DFT results

ordered Ba<sub>1.5</sub>Sr<sub>0.5</sub>ZnWO<sub>6</sub> (R3m, no. 160) | r²SCAN | minimum W–O interatomic distance 1.92 Å | minimum Zn–O interatomic distance 2.10 Å | minimum Sr–O interatomic distance 2.83 Å | minimum Ba–O interatomic distance 2.84 Å
Ti<sub>3</sub>O<sub>3</sub>N<sub>2</sub> (Cm, no. 8), nitrogen-on-oxygen antisite defect (N<sub>O</sub>), lattice site 2a (0.11 0 0.18), host decomposition products as atomic reservoirs | r2SCAN with HSE06 band edges | charge-state +3 formation energy (E<sub>F</sub> at the VB maximum) -1.99 eV | charge-state +2 formation energy (E<sub>F</sub> at the VB maximum) -0.70 eV | charge-state -1 formation energy (E<sub>F</sub> at the VB maximum) 2.08 eV